Calculated properties

ZrSnO4 in P212121, orthorhombic | rigid-ion Morse (force field) | volume of the conventional unit cell: 268.8 Å³ | number of atoms in the cell: 24
CoIr in P-3m1 | PBEsol | unit cell volume (4 atoms): 50.00 Å³
Ni7Ag in Fm-3m, cubic | rev-vdW-DF2 | cell volume V: 367.2 Å³ | number of atoms in the cell: 32
In2Bi2Te3 in R-3m, rhombohedral | LDA | unit cell volume (hexagonal axes, 21 atoms): 642.7 Å³ | volume per atom: 30.61 Å³